crystal; symmetry; system; method; remark; result
PrMgNi4; F-43m; -; r2SCAN meta-GGA; -; "real part of the dielectric constant at a wavelength of 633 nm -10; ε″(633 nm) 19"
antiperovskite Y3InC; -; (110) slab; r2SCAN+rVV10; -; surface energy σ 1.56 J m-2
CaNi3AgB; P6/mmm; -; r2SCAN meta-GGA; -; "optical absorption per unit volume of a small spherical particle in water between 400 and 700 nm 19 μm²/μm³; optical absorption per unit volume of a small spherical particle in water between 700 and 1350 nm 5.8 μm²/μm³"
WRuAg2; Cmcm; on the lattice of WRuIr2; PBEsol+DMFT; -; "largest screened d-shell local moment in the paramagnetic phase 0.069 μB; max. instantaneous d moment 1.497 μB; ratio of the quasiparticle effective mass to the band mass 1.044"
Cr4InGaN2; P-6m2; -; r2SCAN meta-GGA; -; bulk modulus B 138 GPa
Y2Cu7Al3; P2/m; -; r2SCAN meta-GGA; -; "spectral width of the indefinite-permittivity range 0.00 eV; mean imaginary part of the interband dielectric function from 800 to 2500 nm 37"
rock salt YBi; Fm-3m; -; derived from the RPA on formation and cohesion (on r2SCAN's orbitals); -; RPA-calculated compound formation energy ΔE_f per Bi -2.20 eV
Ag3InCl8; C2/m; -; r2SCAN+rVV10; -; "plasma frequency ω_p 1.34 eV; Fermi velocity v_F (rms) 1.89 ×10⁵ m/s; ρλ 54.1 ×10⁻¹⁶ Ω m²; plasma frequency along the direction where it is lowest 0.37 eV; highest plasma frequency ω_p in any direction 1.69 eV; ρλ product along the best axis 33.8 ×10⁻¹⁶ Ω m²"
CsTl2CaCl5; Immm; -; r2SCAN shifted to the HSE06 gap with spin–orbit coupling; -; "optical absorption edge at 1 μm⁻¹ (direct transitions only) 4.62 eV; theoretical excess of the optical onset over the energy gap 0.03 eV; optical absorption edge at 10 μm⁻¹ (direct transitions only) 4.98 eV; direct-transition absorption coefficient α(589 nm) 0.00 per μm; photovoltaic efficiency limit of a 0.5 μm film from direct optical transitions 0.0 %"
glassy Te-Sb-Ge (33 at.% Sb and 14 at.% Ge, balance Te); -; -; r2SCAN+rVV10; a learned potential made the glass; "harmonic vibrational heat capacity per unit mass at 500 K 0.210 J/g·K; harmonic vibrational heat capacity per unit mass at 600 K 0.210 J/g·K"
NaGaCr4S8; F-43m; -; HSE06 hybrid DFT; -; theoretical smallest direct gap 2.22 eV
Gd2Hf2O7; C2/m; at 600 K; r2SCAN meta-GGA; -; "intragranular κ_lat along the a axis (grain size 100 nm) 2.6 W/(m·K); phonon thermal conductivity in the b direction inside one 100 nm grain 2.1 W/(m·K); lattice thermal conductivity along the c axis within a single 100 nm grain 2.3 W/(m·K)"
Ti3NbFe4; P4/mmm; -; r2SCAN meta-GGA; -; "average volume of titanium atoms by Bader partitioning 10.3 Å^3; average volume of niobium atoms by Bader partitioning 14.4 Å^3; average volume of iron atoms by Bader partitioning 16.4 Å^3"
Ta2AgPt5; P4/mmm; -; GGA-PBEsol; -; "second-order elastic constant C33 405.9 GPa; second-order elastic constant C44 140.0 GPa; Poisson's ratio (Voigt–Reuss–Hill average) 0.321; longitudinal wave speed c_L in a polycrystal 4.676 km/s; transverse wave speed c_T in a polycrystalline solid 2.403 km/s; Debye temperature from elastic constants 321.4 K"
Ni3ZnC; Pm-3m; -; r2SCAN meta-GGA; -; "stiffness coefficient c11 375 GPa; stiffness coefficient c12 134 GPa; stiffness coefficient c44 38.2 GPa"
La2Nb2O5Se2; I4/mmm; -; r2SCAN meta-GGA; -; "modulus of elasticity in shear 51.4 GPa; Young's modulus (Y) 133 GPa; Poisson's ratio 0.30; theoretical density 5.89 g/cm^3; bulk modulus B 104 GPa; A^U 1.1"